We ran DFT (PBE) on HfSiO4 in F-43m and found that its unit cell volume (24 atoms) is 552.7 Å³ and its volume per atom is 23.03 Å³.
We ran r2SCAN+rVV10 on Cu6MnTaTe8 in P-4m2 and found that its cell volume (16 atoms) is 405.3 Å³.